First-principles data

crystal & method & computed minimum vertical gap of the isolated monolayer minus its band gap [eV] & isolated-layer ionization energy IE (work function if metallic) [eV] & vacuum level offset ΔE$_{vac}$ between the two sides of an isolated layer [eV] & computed E$_{g}$(monolayer) − E$_{g}$(bulk) [eV] & net sheet magnetisation of a free-standing layer [μB per nm²] \\
\hline
1T-PtTe$_{2}$ & r2SCAN+D4 & 0.53 & 4.88 & 0.00 & 0.81 & 0 \\